First-principles data

C22H30N4O6 (space group P-1) | r2SCAN+rVV10 | conduction-band effective mass 21° off the bc-plane normal 11 m_0 | effective mass of electrons at an angle of 15° to the crystallographic b axis 23 m_0
Cd₂Si₂BiAs₃ (space group #5) | r2SCAN | ⟨d_NN⟩ (Si site, 4-fold coordination) 2.451 Å
MgPd₄Zn₂Ga (space group #123), neutral Pd-site vacancy, 32-atom cell, from the pure elements | r2SCAN | defect formation enthalpy ΔH_f 1.70 eV
MnTa2Te6 (space group C2/m), (20-1) surface, ending in Te over 2 Te | r2SCAN+rVV10 | electron work function 5.05 eV